{"compound": "tetragonal Cu1 Ni4 Rh3", "space_group": "I4/mmm", "method": "r2SCAN", "Cu quadrupolar coupling constant C_Q (absolute value) [MHz]": 7.22, "highest Cu NQR frequency [MHz]": 3.61}
{"compound": "tetragonal Rh4 Sb1 Sn3 Sr2", "space_group": "P4̄m2", "method": "r2SCAN", "Sb quadrupolar coupling constant C_Q (absolute value) [MHz]": 193, "highest Sb NQR frequency [MHz]": 57.9}
{"compound": "triclinic N1 Zn1 Zr6", "space_group": "P1̄", "method": "r2SCAN", "N quadrupolar coupling constant C_Q (absolute value) [MHz]": 0.644, "highest N NQR frequency [MHz]": 0.623}
{"compound": "trigonal Co1 Pd2 Te6", "space_group": "P3̄1m", "method": "r2SCAN+rVV10", "Pd quadrupolar coupling constant C_Q (absolute value) [MHz]": 30.8, "highest Pd NQR frequency [MHz]": 9.25, "principal EFG component V_zz at the Te site [×10²¹ V/m²]": -16.5, "tellurium electric field gradient (EFG) asymmetry parameter": 0.76}
{"compound": "tetragonal Br1 Na1 O1 Rb2", "space_group": "P4/mmm", "method": "r2SCAN+rVV10", "Na quadrupolar coupling constant C_Q (absolute value) [MHz]": 14.7, "highest Na NQR frequency [MHz]": 7.36, "principal EFG component V_zz at the O site [×10²¹ V/m²]": 2.89, "oxygen electric field gradient (EFG) asymmetry parameter": 0.00, "O quadrupolar coupling constant C_Q (absolute value) [MHz]": 1.79, "highest O NQR frequency [MHz]": 0.536}
{"compound": "orthorhombic Ca2 Ga1 Zn2", "space_group": "Immm", "method": "r2SCAN", "Zn quadrupolar coupling constant C_Q (absolute value) [MHz]": 5.79, "highest Zn NQR frequency [MHz]": 1.54, "principal EFG component V_zz at the Ga site [×10²¹ V/m²]": 4.04, "gallium electric field gradient (EFG) asymmetry parameter": 0.41, "Ga quadrupolar coupling constant C_Q (absolute value) [MHz]": 16.7, "highest Ga NQR frequency [MHz]": 8.57}
{"compound": "orthorhombic Cr1 Ni2 Ru1", "space_group": "Pmmn", "method": "r2SCAN", "Ni quadrupolar coupling constant C_Q (absolute value) [MHz]": 4.43, "highest Ni NQR frequency [MHz]": 2.25, "principal EFG component V_zz at the Ru site [×10²¹ V/m²]": -2.93, "ruthenium electric field gradient (EFG) asymmetry parameter": 0.78, "Ru quadrupolar coupling constant C_Q (absolute value) [MHz]": 32.5, "highest Ru NQR frequency [MHz]": 8.93}
{"compound": "hexagonal Er1 Ga1 Zn1", "space_group": "P6₃/mmc", "method": "r2SCAN", "Ga quadrupolar coupling constant C_Q (absolute value) [MHz]": 18.5, "highest Ga NQR frequency [MHz]": 9.23}
{"compound": "tetragonal Ge4 Mn1 Rh3 Sr2", "space_group": "P4̄m2", "method": "r2SCAN", "Mn quadrupolar coupling constant C_Q (absolute value) [MHz]": 27.0, "highest Mn NQR frequency [MHz]": 8.11}
{"compound": "RbK2AgO2", "space_group": "Pnnm", "method": "r2SCAN", "K quadrupolar coupling constant C_Q (absolute value) [MHz]": 6.90, "highest K NQR frequency [MHz]": 3.46, "principal EFG component V_zz at the Ag site [×10²¹ V/m²]": -26.0, "silver electric field gradient (EFG) asymmetry parameter": 0.06, "principal EFG component V_zz at the O site [×10²¹ V/m²]": 8.32, "oxygen electric field gradient (EFG) asymmetry parameter": 0.28}
{"compound": "cubic Ca3 Cu6 Si2", "space_group": "Im3̄m", "method": "r2SCAN", "Cu quadrupolar coupling constant C_Q (absolute value) [MHz]": 24.6, "highest Cu NQR frequency [MHz]": 12.4, "principal EFG component V_zz at the Si site [×10²¹ V/m²]": -1.79, "silicon electric field gradient (EFG) asymmetry parameter": 0.00}
{"compound": "ScMg2Pd2Ga", "space_group": "Pmc21", "method": "r2SCAN", "Ga quadrupolar coupling constant C_Q (absolute value) [MHz]": 8.98, "highest Ga NQR frequency [MHz]": 5.02}
{"compound": "orthorhombic Hf1 Nb1 Ti6", "space_group": "Amm2", "method": "r2SCAN", "Nb quadrupolar coupling constant C_Q (absolute value) [MHz]": 14.2, "highest Nb NQR frequency [MHz]": 2.29}
{"compound": "monoclinic B1 Bi1 O3", "space_group": "P2/c", "method": "r2SCAN", "B quadrupolar coupling constant C_Q (absolute value) [MHz]": 3.03, "highest B NQR frequency [MHz]": 1.53}
{"compound": "cubic La4 Rh7 Sb6", "space_group": "Im3̄m", "method": "r2SCAN", "Sb quadrupolar coupling constant C_Q (absolute value) [MHz]": 165, "highest Sb NQR frequency [MHz]": 49.5}
{"compound": "orthorhombic La2 O7 Sc1 Ta1", "space_group": "Imma", "method": "r2SCAN", "Ta quadrupolar coupling constant C_Q (absolute value) [MHz]": 1967, "highest Ta NQR frequency [MHz]": 415}